{"compound": "TiBrClI2", "space_group": "Cmmm", "system": "2 + 2 superlattice", "method": "r2SCAN+D3(BJ)", "ΔE_f [eV atom⁻¹]": -1.36}
{"compound": "Fe(O2)F2", "space_group": "P-1", "method": "r2SCAN+U+rVV10", "formation energy relative to the convex hull [meV atom⁻¹]": 199, "ρ [g/cm³]": 3.10}